Calculated properties

PbTiO3/YGaO3 heterojunction on a (001) LSAT substrate; a dielectric-dependent hybrid with spin–orbit coupling (remark: this method failed a lab check: barrier for electrons); conduction band offset ΔEc (positive if lower in PbTiO3) 2.31 eV
In0.9375Ga0.0625As/AlAs0.25Sb0.75 on GaSb(001); HSE06 with spin–orbit coupling; conduction band offset ΔEc (positive if lower in In0.9375Ga0.0625As) 1.223 eV; valence band offset ΔEv (positive if lower in AlAs0.25Sb0.75) -0.083 eV; calculated band gap Eg of In0.9375Ga0.0625As 0.241 eV; calculated band gap Eg of AlAs0.25Sb0.75 1.380 eV
GaSb/In0.25Ga0.75As0.25Sb0.75 on GaSb(001); HSE06 with spin–orbit coupling; conduction band offset ΔEc (positive if lower in GaSb) -0.333 eV; valence band offset ΔEv (positive if lower in In0.25Ga0.75As0.25Sb0.75) 0.0660 eV; calculated band gap Eg of GaSb 0.589 eV; calculated band gap Eg of In0.25Ga0.75As0.25Sb0.75 0.323 eV
Ge/ZnSe heterojunction on a (110) Ge substrate; HSE06 with spin–orbit coupling (remark: this method failed a lab check: barrier for electrons); conduction band offset ΔEc (positive if lower in Ge) 0.0484 eV; vs experimental value: the interface of Ge with ZnSe: conduction band offset 0.51 eV (ZnSe's edge is the higher, average of several measurements, amorphous and crystalline Ge, photoemission)